First-principles data

ordered W0.5Mo0.5 (space group Fd-3m, No. 227), hafnium dissolved at low concentration; DFT-r2SCAN (remark: it replaces Mo; with a chemical potential of 0.0 eV for the replaced atom); heat of solution from its element -0.38 eV
Ti4GeSi7 (space group I212121), dilute Ta solute; DFT-r2SCAN (remark: it replaces Ti; with a chemical potential of -1.54 eV for the replaced atom); heat of solution from its element -1.44 eV
B2 GaCo (space group Pm-3m, No. 221), manganese dissolved at low concentration; DFT-r2SCAN (remark: it replaces Ga; with a chemical potential of -0.38 eV for the replaced atom); heat of solution from its element -0.32 eV
Y8Si11 (space group Imm2, No. 44), silver dissolved at low concentration; DFT-r2SCAN (remark: it replaces Si; with a chemical potential of -0.2 eV for the replaced atom); heat of solution from its element 0.26 eV
TiCoAs (space group Pnma), dilute S solute; DFT-r2SCAN (remark: it replaces As; with a chemical potential of -1.48 eV for the replaced atom); heat of solution from its element -1.65 eV
YFe2Al10 (space group Cmcm), dilute P solute; DFT-r2SCAN (remark: it replaces Al; with a chemical potential of -0.11 eV for the replaced atom); heat of solution from its element -0.12 eV
NbS (space group P-6m2), dilute Ni solute; DFT-r2SCAN (remark: it replaces S; with a chemical potential of -2.21 eV for the replaced atom); heat of solution from its element -0.85 eV
InEu3O (space group Pm-3m, No. 221), dilute N_O; r2SCAN+rVV10 (remark: with a chemical potential of -6.32 eV for the replaced atom); heat of solution from its element -2.82 eV
cubic Laves phase Co2Ti, bismuth dissolved at low concentration; DFT-r2SCAN (remark: it replaces Ti; with a chemical potential of -0.82 eV for the replaced atom); heat of solution from its element 1.06 eV
Al7Ag2Y3 (space group R-3m, No. 166), copper dissolved at low concentration; DFT-r2SCAN (remark: it replaces Ag; with a chemical potential of -0.32 eV for the replaced atom); heat of solution from its element -0.43 eV
WC-type MoN (space group P-6m2), dilute V solute on Mo's site; DFT-r2SCAN (remark: with a chemical potential of 0.0 eV for the replaced atom); heat of solution from its element -2.02 eV
PdScGe (space group P-62m, No. 189), gallium dissolved at low concentration; DFT-r2SCAN (remark: it replaces Ge; with a chemical potential of -1.11 eV for the replaced atom); heat of solution from its element -1.20 eV
cubic antiperovskite CuMn3N, aluminum dissolved at low concentration; DFT-r2SCAN (remark: it replaces Cu; with a chemical potential of 0.0 eV for the replaced atom); heat of solution from its element -0.42 eV
Ta2Si (space group I4/mcm, No. 140), gold dissolved at low concentration; DFT-r2SCAN (remark: it replaces Si; with a chemical potential of -1.64 eV for the replaced atom); heat of solution from its element 0.54 eV
CsCl-type AlRu, silver dissolved at low concentration; DFT-r2SCAN (remark: it replaces Ru; with a chemical potential of -0.44 eV for the replaced atom); heat of solution from its element 0.19 eV
Pd5Mn3 (space group Cmmm, No. 65), magnesium dissolved at low concentration; DFT-r2SCAN (remark: it replaces Mn; with a chemical potential of -0.88 eV for the replaced atom); heat of solution from its element -1.20 eV
CaGaN (space group P4/nmm), dilute Nb solute; DFT-r2SCAN (remark: it replaces Ca; with a chemical potential of -1.28 eV for the replaced atom); heat of solution from its element -1.83 eV
Mo2C (space group Pbcn, No. 60), chromium dissolved at low concentration; DFT-r2SCAN (remark: it replaces Mo; with a chemical potential of -0.08 eV for the replaced atom); heat of solution from its element 0.32 eV
TiAl3N4 (space group Pm-3m, No. 221), selenium dissolved at low concentration; DFT-r2SCAN (remark: it replaces N; with a chemical potential of -2.84 eV for the replaced atom); heat of solution from its element 4.25 eV
hexagonal Mn3Ge (space group P63/mmc), dilute Hf solute; DFT-r2SCAN (remark: it replaces Mn; with a chemical potential of -0.05 eV for the replaced atom); heat of solution from its element -0.06 eV
Ti8ON7 (space group Fm-3m, No. 225), molybdenum dissolved at low concentration; DFT-r2SCAN (remark: it replaces Ti; with a chemical potential of -1.0 eV for the replaced atom); heat of solution from its element 2.22 eV
Au2SrSi2 (space group I4/mmm, No. 139), arsenic dissolved at low concentration; DFT-r2SCAN (remark: it replaces Si; with a chemical potential of 0.0 eV for the replaced atom); heat of solution from its element -0.43 eV
HfTi7N8 (space group Fm-3m), dilute Si solute; DFT-r2SCAN (remark: it replaces Hf; with a chemical potential of -2.08 eV for the replaced atom); heat of solution from its element 1.60 eV
Ru2CaGe2 (space group I4/mmm, No. 139), arsenic dissolved at low concentration; DFT-r2SCAN (remark: it replaces Ge; with a chemical potential of -1.0 eV for the replaced atom); heat of solution from its element -1.59 eV